Calculations on MgFeF6 (P-1, No. 2) with r2SCAN+U yield an elastic constant C11 of 57.8 GPa, an elastic constant C12 of -9.1 GPa, an elastic constant C13 of 23.8 GPa, an elastic constant C22 of 59.0 GPa, an elastic constant C23 of 28.6 GPa and an elastic constant C33 of 94.0 GPa.
Calculations on ScZn2Sn (P4/mmm, No. 123) with r²SCAN yield an elastic constant C11 of 157 GPa, an elastic constant C12 of 57.7 GPa, an elastic constant C13 of 44.0 GPa, an elastic constant C33 of 142 GPa, an elastic constant C44 of 57.5 GPa and an elastic constant C66 of 62.3 GPa.
With r²SCAN, we obtain for Pb3TeO4I2 (Amm2, No. 38) an elastic constant C11 of 112 GPa, an elastic constant C12 of 28.0 GPa, an elastic constant C13 of 27.4 GPa, an elastic constant C22 of 102 GPa, an elastic constant C23 of 26.7 GPa and an elastic constant C33 of 48.0 GPa.
Calculations on cobalt diphosphide (CoP2) (P2_1/c, No. 14) with r²SCAN yield an elastic constant C46 of -35.1 GPa.